DFT results

Ca4Ti3O10 (I4/mmm)
functional: r2SCAN
ΔE_hull: 51 meV atom⁻¹
cohesive energy (E_coh): 6.36 eV/atom
D_calc: 3.83 g/cm³

monoclinic Cs3Pm2TbSe6 (C2/m)
functional: r²SCAN+rVV10
remark: 4f levels left out
ΔE_hull: 2 meV atom⁻¹
D_calc: 5.52 g/cm³

triclinic C15H20Cl2SiZr (P-1)
functional: r²SCAN+rVV10
ΔE_hull: 93 meV atom⁻¹
cohesive energy (E_coh): 4.77 eV/atom
D_calc: 1.60 g/cm³

cubic MnRh2S4 (Fd-3m)
functional: r2SCAN
ΔE_hull: 0.0 meV atom⁻¹
cohesive energy (E_coh): 4.48 eV/atom
D_calc: 5.15 g/cm³

BiGaAl2S6 (C2/c)
functional: r²SCAN+rVV10
ΔE_hull: 82 meV atom⁻¹
cohesive energy (E_coh): 4.02 eV/atom
D_calc: 3.57 g/cm³
energy of formation including the spin-orbit interaction: -0.835 eV/atom

orthorhombic CsCaAlF6 (Imma)
functional: r2SCAN
ΔE_hull: 0.0 meV atom⁻¹
cohesive energy (E_coh): 5.14 eV/atom
D_calc: 3.59 g/cm³

orthorhombic Al4VO7 (Cmcm)
functional: r²SCAN+U
ΔE_hull: 103 meV atom⁻¹
D_calc: 3.27 g/cm³

triclinic C9H12N4O3 (P-1)
functional: r²SCAN+rVV10
ΔE_hull: 155 meV atom⁻¹
cohesive energy (E_coh): 4.80 eV/atom
D_calc: 1.52 g/cm³

triclinic C6H8ClNO2 (P-1)
functional: r²SCAN+rVV10
ΔE_hull: 207 meV atom⁻¹
cohesive energy (E_coh): 4.65 eV/atom
D_calc: 1.63 g/cm³

rhombohedral CuFe3Cr8S16 (R3m)
functional: r2SCAN
ΔE_hull: 2 meV atom⁻¹
cohesive energy (E_coh): 4.26 eV/atom
D_calc: 3.93 g/cm³

orthorhombic germanium oxide (Ama2)
functional: r2SCAN
ΔE_hull: 80 meV atom⁻¹
cohesive energy (E_coh): 4.92 eV/atom
D_calc: 3.56 g/cm³
experiment: GeO2 (amorphous): density = 3.638 g/cm³; GeO2 (phase not stated): cohesive energy = 5.01 eV per atom (heats of formation)

rhombohedral KIn2AcI6 (R3)
functional: r²SCAN+rVV10
ΔE_hull: 83 meV atom⁻¹
cohesive energy (E_coh): 3.08 eV/atom
D_calc: 4.36 g/cm³
energy of formation including the spin-orbit interaction: -1.185 eV/atom

monoclinic lithium vanadium diphosphate (P21)
functional: r²SCAN+U
ΔE_hull: 0.0 meV atom⁻¹
D_calc: 2.96 g/cm³

rhombohedral CrVS3 (R-3)
functional: r2SCAN
ΔE_hull: 31 meV atom⁻¹
cohesive energy (E_coh): 4.51 eV/atom
D_calc: 3.88 g/cm³

triclinic C17H18N2O (P-1)
functional: r²SCAN+rVV10
ΔE_hull: 187 meV atom⁻¹
cohesive energy (E_coh): 4.94 eV/atom
D_calc: 1.33 g/cm³

HfHSBr (R3m)
functional: r²SCAN+rVV10
ΔE_hull: 0.0 meV atom⁻¹
cohesive energy (E_coh): 4.76 eV/atom
D_calc: 6.84 g/cm³
energy of formation including the spin-orbit interaction: -1.359 eV/atom

triclinic C10H12F6NO2P (P-1)
functional: r²SCAN+rVV10
ΔE_hull: 132 meV atom⁻¹
cohesive energy (E_coh): 4.74 eV/atom
D_calc: 1.84 g/cm³

Ba2Ca2P2S (I4/mmm)
functional: r²SCAN+rVV10
ΔE_hull: 208 meV atom⁻¹
cohesive energy (E_coh): 4.18 eV/atom
D_calc: 3.45 g/cm³

trigonal FrKNaBi (P-3m1)
functional: r²SCAN+rVV10
ΔE_hull: 11 meV atom⁻¹
D_calc: 4.67 g/cm³
energy of formation including the spin-orbit interaction: -0.500 eV/atom
D(EF) with spin-orbit interaction: 0.012 per eV per atom

monoclinic trititanium pentaoxide (C2/m)
functional: r2SCAN
ΔE_hull: 11 meV atom⁻¹
cohesive energy (E_coh): 6.75 eV/atom
D_calc: 4.04 g/cm³
experiment: cohesive energy = 6.5978 eV per atom (monoclinic, 0 K), density = 4.24 g/cm³ (monoclinic, X-ray density)

monoclinic Rb2Ba2UO6 (C2/m)
functional: r2SCAN
ΔE_hull: 28 meV atom⁻¹
cohesive energy (E_coh): 5.37 eV/atom
D_calc: 5.28 g/cm³
energy of formation including the spin-orbit interaction: -2.837 eV/atom

FeNbO4 (Pna21)
functional: r²SCAN+U
ΔE_hull: 20 meV atom⁻¹
D_calc: 5.37 g/cm³

trigonal dithallium sulfide (P31m)
functional: r²SCAN+rVV10
ΔE_hull: 0.0 meV atom⁻¹
cohesive energy (E_coh): 3.01 eV/atom
D_calc: 8.43 g/cm³
energy of formation including the spin-orbit interaction: -0.349 eV/atom
experiment: Tl2S (R-3): cohesive energy = 2.52 eV per atom (heats of formation); Tl2S (anti-CdI2 type): formation enthalpy = -97 kJ/mol; Tl2S (carlinite, R-3): density = 8.55 g/cm³ (calculated from X-ray cell)

tetragonal Sr5Cu2N4 (P4/ncc)
functional: r2SCAN
ΔE_hull: 9 meV atom⁻¹
cohesive energy (E_coh): 3.88 eV/atom
D_calc: 4.43 g/cm³

Rb2MoOF5 (I4mm)
functional: r²SCAN+U
ΔE_hull: 4 meV atom⁻¹
D_calc: 3.81 g/cm³

KCmMo2O8 (I-4)
functional: r2SCAN
ΔE_hull: 10 meV atom⁻¹
cohesive energy (E_coh): 5.79 eV/atom
D_calc: 5.91 g/cm³
net magnetisation: 0.00 μB per formula unit
energy of formation including the spin-orbit interaction: -2.558 eV/atom

orthorhombic Ba2NdInS5 (Cmc21)
functional: r²SCAN+rVV10
remark: 4f levels left out
ΔE_hull: 11 meV atom⁻¹
D_calc: 4.71 g/cm³

triclinic Cm2B4O9 (P-1)
functional: r2SCAN
ΔE_hull: 2 meV atom⁻¹
cohesive energy (E_coh): 6.86 eV/atom
D_calc: 7.69 g/cm³
net magnetisation: 0.00 μB per formula unit
energy of formation including the spin-orbit interaction: -2.991 eV/atom

monoclinic C12H12CoO6 (P21/c)
functional: r²SCAN+rVV10
ΔE_hull: 164 meV atom⁻¹
cohesive energy (E_coh): 5.06 eV/atom
D_calc: 1.79 g/cm³

orthorhombic germanium(II) sulfide (P212121)
functional: r2SCAN
ΔE_hull: 95 meV atom⁻¹
cohesive energy (E_coh): 3.62 eV/atom
D_calc: 3.75 g/cm³
experiment: GeS (Pnma): cohesive energy = 715 kJ/mol (heats of formation); GeS (amorphous): density = 3.31 g/cm³

monoclinic KGdP4O12 (C2/c)
functional: r2SCAN
ΔE_hull: 0.0 meV atom⁻¹
cohesive energy (E_coh): 5.56 eV/atom
D_calc: 3.56 g/cm³

monoclinic HfTiIr2As2 (Pm)
functional: r2SCAN
ΔE_hull: 9 meV atom⁻¹
cohesive energy (E_coh): 6.15 eV/atom
D_calc: 11.69 g/cm³
energy of formation including the spin-orbit interaction: -0.967 eV/atom